r2SCAN run on YCu2Sn2 (space group P21/m) finished: reflectance (450 nm) = 54 %, reflectance (550 nm) = 56 %, reflectance (633 nm) = 56 %, reflectance (650 nm) = 56 %
PET-OMAD-S (machine-learned potential) run on NbTiGe₄ (space group F222) finished: volume = 15.7 Å³/atom
r2SCAN run on SnGaTi₆ (space group Amm2) finished: log moment slope with log volume = 3.10, hydrostatic bulk modulus = 115 GPa
r2SCAN run on SnGa₃Au₄La₂ (space group P-4m2) finished: resistivity times mean free path along worst axis = 19.4 ×10⁻¹⁶ Ω m²
r2SCAN+U run on CuCsO (space group Cmcm) finished: bulk modulus = 23 GPa
r2SCAN run on cubic Cu₃N finished: band gap's slope at 300 K (by thermal expansion) = 0.02 meV/K, band gap's zero point shift (by thermal expansion) = 23 meV, band gap's shift at 300 K (by thermal expansion) = 23 meV
r2SCAN run on TiV5C6 (space group C2/m) finished: energy of formation = -0.61 eV/atom
PBEsol run on Ni₃Cu₃C₂ (space group R32) finished: energy of formation = 0.27 eV/atom